First-principles data

Task: estimate the r2SCAN with HSE06 band edges result for interstitial H in wolframite-type ScTaO4 in P2/c (in the growth that favours it most) (remark: further charges may be stable).
Answer: formation energy at the VBM for charge state +1 -2.36 eV and formation energy at the VBM for charge state -1 6.94 eV

Q: What does r2SCAN give for Sc5In2Ga2 in Cmce, No. 64?
A: The avg. Bader charge (Sc) is 1.43 e, the avg. Bader charge (In) is -1.59 e and the avg. Bader charge (Ga) is -1.99 e.

Q: What does HSE06 give for the CaP4(001) surface in P21/c, No. 14 (terminated by half a layer of Ca over P, from the bulk band edges)?
A: The conduction band minimum below the vacuum level is 2.74 eV.

Q: What does HSE06 give for the Ca self-interstitial in Ca4P6O19 in P-1, No. 2 (remark: further charges may be stable)?
A: The (2+/0) charge transition level above the VBM is 4.54 eV and the (2+/0) charge transition level below the CBM is 2.90 eV.

Task: estimate the r2SCAN result for the La2NiP2(10-12) surface in P63/mmc, No. 194 (non-spin-polarized).
Answer: E_vac − EF 2.43 eV

Q: What does r2SCAN + spin-orbit coupling give for YScN2 in P4/mmm, No. 123 (remark: The undoped crystal's own electrons and holes change the coefficient by 10 μV/K or more up to 10¹⁹ per cm³ at 600 K and up to 10¹⁹ at 900 K, and the second set's often at heavier doping and lower temperature too. Those values, of which some even have their sign reversed, hang on the gap, and on giving electrons and holes the same relaxation time. r2SCAN usually makes a gap too narrow. HSE06 gives these bands a gap of 0.97 eV)?
A: The S (undoped, τ ∝ 1/DOS, 300 K) is -402 μV K⁻¹, the S (undoped, τ ∝ 1/DOS, 600 K) is -264 μV K⁻¹ and the S (undoped, τ ∝ 1/DOS, 900 K) is -207 μV K⁻¹.

Task: estimate the r2SCAN result for Sr2MgPtO6 in Fm-3m, No. 225.
Answer: lightness in the CIE L*a*b* color space 33, a* (CIELAB colour) 20, CIELAB b* 5 and C*ab 21

Q: What does AM05 give for Nb5Ge3 in I4/mcm?
A: The unit cell dimension a is 10.107 Å and the c lattice constant is 5.090 Å.
In experiments on it, a = 10.14, c = 5.15 Å (W5Si3 type, phase composition given as NbGe0.54).

Q: What does r2SCAN+U give for manganese dihydrogen pyrophosphate in C2/c, No. 15?
A: The O 2p electron count per atom (filled states) is 5.1 and the mean energy of the filled oxygen 2p states measured from the valence band edge is -4.38 eV.

Task: estimate the r2SCAN result for Ta2Co2AlSb in I-42d, No. 122.
Answer: rms vibrational amplitude of tantalum along a single axis at T = 0 K 0.027 Å, rms vibrational amplitude of cobalt along a single axis at T = 0 K 0.035 Å, rms vibrational amplitude of aluminum along a single axis at T = 0 K 0.046 Å and rms vibrational amplitude of antimony along a single axis at T = 0 K 0.030 Å

Q: What does RPA@r2SCAN give for TaV3B4 in Cm?
A: The E_mix (ref. TaB and VB, both Cmcm) is 31.03 meV atom⁻¹.

Task: estimate the r2SCAN+rVV10 result for the (111) surface of HgSbP in C2.
Answer: E_surf 0.44 J/m^2

Task: estimate the r2SCAN result for ScZr9In2 in P4/mmm.
Answer: width of the hyperbolic frequency range 0.00 eV and avg. Im ε_inter for λ from 800 to 2500 nm 55

Task: estimate the r2SCAN result for the (11-24) surface of Sr3(BO3)P in P63/mmc (ending in O over Sr).
Answer: shift of the outer O atoms toward the vacuum, relative to the slab midplane 0.12 Å

Q: What does r2SCAN+rVV10 and r2SCAN give for MgIn2Te4 in P-42m?
A: The average energy of the polar longitudinal-optic modes is 21 meV.

Task: estimate the HSE06 result for CdSnZn2Te4 in I-4, No. 82 ([001] axis strained uniaxially by +1.5%).
Answer: calculated band gap 0.94 eV

Q: What does r2SCAN+rVV10 give for Al(OH)2Cl·2H2O in C2/c, No. 15?
A: The shortest O–H distance is 0.96 Å, the shortest Al–O distance is 1.84 Å and the shortest H–Cl distance is 2.18 Å.

Task: estimate the r2SCAN result for La3Rh4In2 in C2/m.
Answer: ρλ along the worst axis 33.9 ×10⁻¹⁶ Ω m²

Task: estimate the r2SCAN result for HfPd6Pt in P4/mmm, No. 123.
Answer: elastic stiffness constant C11 316 GPa, elastic stiffness constant C12 102 GPa, elastic stiffness constant C13 173 GPa, elastic stiffness constant C33 251 GPa, elastic stiffness constant C44 91.7 GPa and elastic stiffness constant C66 35.6 GPa

Q: What does r2SCAN give for YPd4Sn12 in Im-3, No. 204?
A: The DOS(EF) (with SOC) is 0.43 per eV per atom.

Q: What does HSE12s give for NbMo2C in Cmcm, No. 63?
A: The calculated band gap is 0.00 eV.

Q: What does r2SCAN give for Ba6IrAu3 in P21/c, No. 14?
A: The mean atoms-in-molecules (AIM) basin volume for Ba is 35.1 Å³, the mean atoms-in-molecules (AIM) basin volume for Ir is 42.1 Å³ and the mean atoms-in-molecules (AIM) basin volume for Au is 48.2 Å³.

Q: What does r2SCAN give for SrMg2WN4 in Pmn21?
A: The elastic stiffness constant C11 is 193 GPa, the elastic stiffness constant C12 is 110 GPa, the elastic stiffness constant C13 is 93.5 GPa, the elastic stiffness constant C22 is 128 GPa, the elastic stiffness constant C23 is 52.9 GPa and the elastic stiffness constant C33 is 177 GPa.

Q: What does r2SCAN give for Au substituting for Si in B20 nickel monosilicide (1 of 16 replaced)?
A: The unit cell dimension a is 4.486 Å, the average of the 7 shortest interatomic distances from the doping site is 2.595 Å and the change in cell volume per atom is 1.456 %.